DFT results

formula; space group; system; theory; result; experiment
tetragonal ZrTa2Ru3; P4/mmm, No. 123; -; r2SCAN; theoretical electronic band gap Eg with SOC included 0.00 eV; -
monoclinic La6Ir2Te3Se; C2/m, No. 12; -; HSE06; theoretical electronic band gap Eg with SOC included 0.00 eV; -
PuOs4P12; Im-3; -; r2SCAN; theoretical electronic band gap Eg with SOC included 0.00 eV; -
orthorhombic Ta5Ru6Cu; Immm, No. 71; -; r2SCAN; theoretical electronic band gap Eg with SOC included 0.00 eV; -
triclinic K13Ga19S32; P1, No. 1; -; HSE06; theoretical electronic band gap Eg with SOC included 3.36 eV; -
In0.9Ga0.1TaO4; P2/c, No. 13; random solid solution; HSE06; "theoretical electronic band gap Eg with SOC included 5.30 eV; theoretical Eg (direct) 5.59 eV; theoretical band-gap bowing 0.07 eV"; -
orthorhombic UVB4; Pbam, No. 55; -; r2SCAN; theoretical electronic band gap Eg with SOC included 0.00 eV; -
cubic Sr2ScSnO6; Fm-3m, No. 225; -; r2SCAN; theoretical electronic band gap Eg with SOC included 0.00 eV; -
hexagonal Ge2TaNbS4; P-6m2, No. 187; -; HSE06; theoretical electronic band gap Eg with SOC included 0.00 eV; -
cubic La12SnSi6; Im-3, No. 204; -; r2SCAN; theoretical electronic band gap Eg with SOC included 0.00 eV; -
cubic CdS; F-43m, No. 216; -; dielectric-dependent hybrid r2SCAN; theoretical band-gap energy with spin-orbit effects included 2.63 eV; band gap = 2.42 eV (sphalerite, 298 K)